Crystal  Space group  Case  Theory  Atomic volume [Å^3/atom]
B₂AsSb  R3m  +1.5% [0001] uniaxial strain  LDA  15.5